At the r²SCAN level, LaVN₃ (space group P1, #1) shows a m_e* (28° from [110]) of 1.3 m₀, an electron m* at 8° relative to the c axis of 1.9 m₀ and a m_e* (24° from [11̄0]) of 4.0 m₀.
According to r2SCAN+rVV10 shifted to the HSE06 gap, BaSr₂AgCl₈ (space group P1̄, #2) has a long-wavelength refractive index of 1.86, an electronic dielectric constant of 3.46, a refractive index at a wavelength of 589 nm of 2.09, a double refraction at long wavelengths of 0.234, a birefringence at 589 nm of 0.577 and a threshold energy for direct absorption of 1 per micrometer of 1.62 eV.
According to r2SCAN+rVV10, Zr₅CuSb₃ (space group P6₃/mcm, #193) has an E_form of -0.80 eV/atom.
At the r²SCAN level, FeB-type titanium monoboride shows a Ti RMS displacement per axis at 0 K of 0.037 Å and a B RMS displacement per axis at 0 K of 0.054 Å.
At the r2SCAN + spin-orbit coupling level, SrCaMg₂Sn₂ (space group P3m1, #156) (remark: The undoped crystal's own electrons and holes change the coefficient by 10 μV/K or more up to 10²⁰ per cm³ at 300 K, up to 10²⁰ at 600 K and up to 10²⁰ at 900 K, and the second set's often at heavier doping and lower temperature too. Those values, of which some even have their sign reversed, hang on the overlap, and on giving electrons and holes the same relaxation time. r2SCAN can close a real gap. HSE06 gives these bands no gap) shows an intrinsic a-axis thermopower at room temperature of -40 μV K⁻¹, an intrinsic a-axis thermopower at 600 K of -67 μV K⁻¹, an intrinsic a-axis thermopower at 900 K of -82 μV K⁻¹, a Seebeck coefficient along c at zero doping and T = 300 K of 11 μV K⁻¹, a Seebeck coefficient along c at zero doping and T = 600 K of 23 μV K⁻¹ and a Seebeck coefficient along c at zero doping and T = 900 K of 33 μV K⁻¹.
According to r2SCAN+rVV10, BaSrPdGa (space group R3m, #160) has a N_5d(E_F) of Ba in states/(eV·Ba atom) of 0.88, a N_4d(E_F) of Sr in states/(eV·Sr atom) of 0.64, a N_4d(E_F) of Pd in states/(eV·Pd atom) of 0.23, a N_4s(E_F) of Ga in states/(eV·Ga atom) of 0.066 and a N_4p(E_F) of Ga in states/(eV·Ga atom) of 1.12.
According to r2SCAN+U, CoPtIrO₆ (space group P3̄1c, #163) has a mean onsite force constant of the cobalt atoms of 118 N/m, a mean onsite force constant of the platinum atoms of 651 N/m, a mean onsite force constant of the iridium atoms of 653 N/m and a mean onsite force constant of the oxygen atoms of 235 N/m.
At the evGW@r2SCAN level, C16H22O8 (space group P-1) (at 1 GPa) shows a calculated smallest valence-to-conduction band gap at the same k-point of 6.173 eV.
At the r²SCAN level, Sr₂Pd₄Sn₃Sb (space group P4̄m2, #115) shows a N_4d(E_F) of Sr in states/(eV·Sr atom) of 0.41, a N_4d(E_F) of Pd in states/(eV·Pd atom) of 0.25, a N_5s(E_F) of Sn in states/(eV·Sn atom) of 0.063, a N_5p(E_F) of Sn in states/(eV·Sn atom) of 0.58, a N_5s(E_F) of Sb in states/(eV·Sb atom) of 0.047 and a N_5p(E_F) of Sb in states/(eV·Sb atom) of 0.36.
At the HSE level, Cd(NO3)2·4H2O (space group Fdd2) shows a calculated VBM–CBM gap of 5.69 eV.
At the sX-LDA level, ZrW₂AlC₂ (space group P6₃/mmc, #194) shows a calculated VBM–CBM gap of 0.00 eV.
According to phonons at Γ and the response to a field (r2SCAN), lead-tin yellow type I (Pb₂SnO₄) (space group P4₂/mbc, #135) has a static relative permittivity supplied to AMSET of 12.8 and an effective energy of the polar optical phonons of 43 meV.